Simulation summary

Y6BiAs3S2 [C2/m] by r2SCAN => colour parameter L* 59, CIELAB a* (+ red, − green) -1, b* coordinate in CIELAB colour space -8, metric chroma C*ab 8
chalcopyrite cadmium tin phosphide by r²SCAN+rVV10 => square root of the per-axis mean-square displacement (MSD) of Cd at 0 K 0.045 angstrom, square root of the per-axis mean-square displacement (MSD) of Sn at 0 K 0.039 angstrom, square root of the per-axis mean-square displacement (MSD) of P at 0 K 0.050 angstrom
YBiS₃ [P2₁/m], conduction-band electrons by r²SCAN + SOC => thermopower at 900 K for a doping level of 1e+18 cm⁻³ -708 μV K⁻¹, thermopower at 900 K for a doping level of 1e+19 cm⁻³ -510 μV K⁻¹, thermopower at 900 K for a doping level of 1e+20 cm⁻³ -312 μV K⁻¹, thermopower at 900 K for a doping level of 1e+21 cm⁻³ -119 μV K⁻¹
lithium strontium orthosilicate [I-42m], V_{Li}⁰, calculated in a cell of 32 atoms by r2SCAN => net spin magnetic moment per cell 1 μ_B, highest spin moment of any atom 0.109 μ_B
Ti₆Sn₂N [Fm-3m] by r2SCAN => bulk elastic modulus 138 GPa
V₂MoSi₆ [C222] by r2SCAN => shear elastic modulus 166 GPa, Young's modulus (Y) 389 GPa, Poisson coefficient 0.17, density ρ 5.28 g/cm3, B 196 GPa, universal anisotropy 0.03
(001) Sr₂PdSb₂ surface [C2/m], terminated by Sr over Sb by r²SCAN+rVV10 => tensile surface stress τ averaged over in-plane directions 1.3 N/m
cesium hexachloropalladate(IV) [Fm-3m] by r²SCAN+rVV10 => energy spacing of the two uppermost valence bands 0.00 eV
HfTi₂NiPd₃As₄ [Pm] by r2SCAN => bulk elastic modulus 140 GPa
TaRh₃Co₃Al [Amm2] by PBEsol => atomic volume 12.7 Å^3/atom
InSeS [P2₁/c] by r2SCAN (remark: without LO-TO splitting) => top zone-centre optical mode 342 cm-1
CoNi₃Pd₂ [P3m1] by r2SCAN => ΔHf 0.07 eV atom⁻¹
Ag₄Hg₂SiGeSe₄Te₄ [C2] by HSE06 => theoretical direct band gap 0.947 eV, reciprocal of the direction-averaged inverse hole effective mass 0.210 m_e
C8H12HgN2S2 [C2/c] by r²SCAN+rVV10 => elastic stiffness C44 5.6 GPa, elastic stiffness C55 11.5 GPa, elastic stiffness C66 9.6 GPa, elastic stiffness C15 1.1 GPa, elastic stiffness C25 0.8 GPa, elastic stiffness C35 -1.5 GPa
SrPtGe₂ [R-3m] by PBEsol => lowest zone-center optical phonon frequency (negative if imaginary) 83.74 cm-1, ab-plane electron-phonon resistivity at 300 K 19.52 μΩ·cm, phonon contribution to the c-axis resistivity at 300 K 33.13 μΩ·cm, electron-phonon coupling parameter 0.445, electron mean free path (EMFP) at 300 K 8.868 nm
CaLaCuFeO₆ [Pc] by r²SCAN+U => Drude plasma frequency 2.61 eV, rms electron group velocity at EF 4.42 ×10⁵ m/s, ρ0 × λ 32.4 ×10⁻¹⁶ Ω m², minimum plasma energy ħω_p 2.58 eV, max. plasma freq. 2.65 eV, electrical resistivity times electron mean free path (ρ·λ) for transport along the best axis 31.6 ×10⁻¹⁶ Ω m²
orthorhombic dysprosium chromite by r²SCAN+U shifted to the HSE06 gap => refractive index along the a axis at 589 nm 2.16, refractive index n along [010] at λ = 589 nm 2.12, refractive index n in the crystallographic c direction at λ = 589 nm 2.14
Ba₃BiZr₂O₉ [P-3m1] by r2SCAN => ΔHf -3.01 eV atom⁻¹
TiNbSe₄ [P2/m] by r²SCAN+rVV10 => elastic stiffness C44 6.1 GPa, elastic stiffness C55 5.6 GPa, elastic stiffness C66 47.9 GPa, elastic stiffness C15 0.5 GPa, elastic stiffness C25 -0.7 GPa, elastic stiffness C35 0.3 GPa
Cs₃Ag₃P₂ [R-3m] by HSE06 => ΔHf -0.36 eV atom⁻¹
C₁₇H₁₄N₄OS [P-1] by r²SCAN+rVV10 => conduction-band density-of-states effective mass 4.7 m_e, effective density of states in the conduction band at 300 K 2.6e+20 per cm³, energy of the next conduction band above the lowest one 0.04 eV, effective mass of holes 3.3 m_e, valence-band density-of-states effective mass 5.6 m_e, valence-band effective DOS at 300 K 3.3e+20 per cm³
FePtPaO₆ [P-31c] by r2SCAN => TN 77 K, TMF 100 K, Curie–Weiss temperature -151 K, magnon band width 13 meV, highest magnon speed 9.1 km s⁻¹, velocity of the slowest spin waves 5.2 km s⁻¹
Mg₄In₄Ga [Cm] by r2SCAN => mean bond length at the Mg site for 12-fold coordination 3.176 angstrom, mean bond length at the In site for 12-fold coordination 3.188 angstrom
PbZrO3/LaAl0.5Y0.5O3 on PbZrO3(001) by a dielectric-dependent hybrid + SOC => VBM of PbZrO₃ relative to LaAl₀.₅Y₀.₅O₃ 0.831 eV, theoretical band gap of PbZrO₃ 3.495 eV, theoretical band gap of LaAl₀.₅Y₀.₅O₃ 6.492 eV